Computed values

Formula; Space group; Method; Result
cubic Lu-Zr-Ru compound LuZrRu2; Fm-3m, no. 225; DFT (PBEsol); "volume of the conventional unit cell 276.1 Å³; number of formula units Z 4"
rhombohedral magnesium scandium tin oxide MgSc2SnO6; R-3, no. 148; r2SCAN meta-GGA; volume of the conventional unit cell (hexagonal axes, Z = 3) 358.8 Å³